{"formula": "Ba₈Bi₄O₁₇", "sg": "Cm", "case": "(010)-oriented surface", "xc": "r2SCAN+rVV10", "surface energy per unit area [J m⁻²]": 0.9}
{"formula": "monolayer tungsten diselenide contacted by niobium nitride (100)", "xc": "r2SCAN+rVV10", "sheet-to-surface distance [Å]": 2.96, "contact work function [eV]": 3.12, "vacuum level with the sheet relative to that without it [eV]": 0.722}
{"formula": "monoclinic GeP", "xc": "r2SCAN+rVV10", "specific heat at constant volume at 298 K [J g⁻¹ K⁻¹]": 0.423}
{"formula": "3R-CuScO₂", "case": "Cu-on-Sc antisite defect (Cu_Sc)", "xc": "r2SCAN with HSE06 band edges", "number of unpaired spins in charge state 0": 2, "number of unpaired spins in charge state -1": 1, "number of unpaired spins in charge state -2": 0.00}
{"formula": "SrGa₂As₂", "sg": "P2/m", "xc": "r2SCAN shifted to the HSE06 gap", "refractive index along the a axis at 589 nm": 3.93, "refractive index along the b axis at 589 nm": 4.13, "RI (λ = 589 nm, ⊥ ab plane)": 4.15}
{"formula": "CaIn₂PbBr₆", "sg": "R3", "xc": "SevenNet-0 (machine-learned potential)", "elastic stiffness c44 [GPa]": 6.86, "Voigt-Reuss-Hill Poisson ratio ν_VRH": 0.392, "aggregate compressional wave velocity VP [km/s]": 2.623, "polycrystalline transverse sound velocity [km/s]": 1.108, "Debye temperature ΘD from the average sound velocity [K]": 111.3}
{"formula": "LiScS₂", "sg": "R-3m", "case": "electron carriers", "xc": "r2SCAN + SOC", "highest power factor normalised by the relaxation time at room temperature [×10¹⁰ W/(m K² s)]": 14, "highest power factor normalised by the relaxation time at 600 K [×10¹⁰ W/(m K² s)]": 38, "highest power factor normalised by the relaxation time at 900 K [×10¹⁰ W/(m K² s)]": 67}
{"formula": "In2Ga6AsSb7", "sg": "Cm", "case": "neutral Ga vacancy (site 5 of 6), 48-atom cell, from the pure elements", "xc": "r2SCAN+rVV10", "formation energy E_f [eV]": 2.7}
{"formula": "Li₂HgSiSe₃Te", "sg": "P1", "case": "P1 order with 50% unlike pairs", "xc": "HSE06", "remark": "doubtful: it includes the strain energy of another functional's geometry", "E − E(Cm ordering) [meV/atom]": 6.457}
{"formula": "Sm₅Nb₂O₁₂", "sg": "C2/m", "xc": "r2SCAN", "CBM effective mass [m₀]": 5.00}
{"formula": "Na₂ZnSnSe₄", "sg": "I-42m", "xc": "LDA", "atomic volume [Å³/atom]": 22}
{"formula": "Ga2V2S5", "sg": "P-3m1", "case": "start: r²SCAN", "xc": "G0W0 from r2SCAN", "G₀W₀(r²SCAN) bandgap [eV]": 0.80, "G0W0/r2SCAN lowest spin-allowed direct bandgap [eV]": 0.98, "exchange splitting of the conduction band minimum from G0W0 on top of r2SCAN [eV]": 0.00, "valence band edge spin splitting (G0W0 on r2SCAN) [eV]": 0.00}